Simulation summary

Np3BiNa4S8 in R-3m by r2SCAN shifted to the HSE06 gap => calculated absorption edge offset above Eg 0.02 eV, direct absorption onset at α = 10 μm⁻¹ 1.88 eV, direct contribution to the absorption coefficient at 589 nm 15 per μm, η_max of an ideal 0.5 μm thick solar cell (direct transitions only) 28.9 %
Au2CaGeSe4 in I222 by r2SCAN+rVV10 shifted to the HSE06 gap => calculated absorption edge offset above Eg 0.91 eV, direct absorption onset at α = 10 μm⁻¹ 2.83 eV, direct contribution to the absorption coefficient at 589 nm 0.39 per μm, η_max of an ideal 0.5 μm thick solar cell (direct transitions only) 12.7 %
AgCe2Cs3Se6 in C2/m by r2SCAN+rVV10 shifted to the HSE06 gap => calculated absorption edge offset above Eg 0.09 eV, direct absorption onset at α = 10 μm⁻¹ 1.74 eV, direct contribution to the absorption coefficient at 589 nm 9.8 per μm, η_max of an ideal 0.5 μm thick solar cell (direct transitions only) 29.1 %
PuCu2Na2S4 in C2/m by r2SCAN shifted to the HSE06 gap => calculated absorption edge offset above Eg 0.27 eV, η_max of an ideal 0.5 μm thick solar cell (direct transitions only) 25.5 %
Bi2Ba4O in I4mm by r2SCAN+rVV10 shifted to the HSE06 gap => calculated absorption edge offset above Eg 0.03 eV, direct absorption onset at α = 10 μm⁻¹ 1.95 eV, direct contribution to the absorption coefficient at 589 nm 16 per μm, η_max of an ideal 0.5 μm thick solar cell (direct transitions only) 30.9 %
LiCuGeF6 in P-31c by r2SCAN shifted to the HSE06 gap => calculated absorption edge offset above Eg 0.24 eV, direct absorption onset at α = 10 μm⁻¹ 4.41 eV, direct contribution to the absorption coefficient at 589 nm 0.00 per μm, η_max of an ideal 0.5 μm thick solar cell (direct transitions only) 6.5 %
MnHgLi2Br6 in R3 by r2SCAN+U+rVV10 shifted to the HSE06 gap => calculated absorption edge offset above Eg 0.42 eV, direct absorption onset at α = 10 μm⁻¹ 3.26 eV, direct contribution to the absorption coefficient at 589 nm 0.00 per μm, η_max of an ideal 0.5 μm thick solar cell (direct transitions only) 4.0 %
RuCrSr2O6 in C2/m by r2SCAN+U shifted to the HSE06 gap => calculated absorption edge offset above Eg 0.26 eV, direct absorption onset at α = 10 μm⁻¹ 2.48 eV, direct contribution to the absorption coefficient at 589 nm 0.0064 per μm, η_max of an ideal 0.5 μm thick solar cell (direct transitions only) 15.3 %